Calculated properties

Task: estimate the PBEsol+DMFT result for GdNiMg4Ge2 (space group R-3m).
Answer: electronic specific heat coefficient 6.760 mJ/(mol K²)